Calculated properties

HgTl2SiTe4 (#121) / r2SCAN+rVV10 / distance to the convex hull: 0.0 meV per atom / cohesive energy Ec: 2.79 eV/atom / crystallographic density Dx: 7.58 g/cm3 / DFT+SOC formation energy: -0.223 eV/atom [experiment: density = 7.687 g/cm³ (tetragonal, X-ray density)]
tetragonal Zr9S2(101)/tetragonal BaTiO3(210) / r2SCAN+rVV10 (remark: this method failed a lab check: work of separation) / work of separation (WoS): 2.58 J m⁻²
Cs3AsO3 (#198) / r2SCAN+rVV10 shifted to the HSE06 gap / refractive index extrapolated to infinite wavelength: 1.81 / ε_inf: 3.27 / refractive index n (λ = 589 nm): 1.85 / Abbe no.: 25 / absorption threshold for vertical transitions at α = 1 μm⁻¹: 4.51 eV / computed E_onset − Eg: 0.14 eV
CoSmB5O10 (#14) / r2SCAN+U / shear modulus of elasticity: 76.7 GPa / E: 199 GPa / Poisson's ratio: 0.30 / crystallographic density Dx: 4.56 g/cm3 / bulk modulus (K): 160 GPa / universal anisotropy factor AU: 0.77
DyLi3Sb2 (#164), Li self-interstitial / HSE06 (remark: 4f levels left out) / donor level (+/0) above Ev: 0.12 eV / donor level (+/0) below Ec: 0.00 eV
Sr2CrN3 (Cmcm) / r2SCAN / local magnetic moment on Cr: 0.28 Bohr magnetons
BaYAuSe3 (Cmcm) / r2SCAN+rVV10 (remark: has imaginary modes) / largest imaginary phonon frequency: -17 1/cm / high-frequency edge of the phonon DOS: 210 1/cm / maximum longitudinal phonon frequency at the Gamma point: 210 1/cm
Be2InSi2N5 (P63mc) / r2SCAN / computed direct band gap: 1.69 eV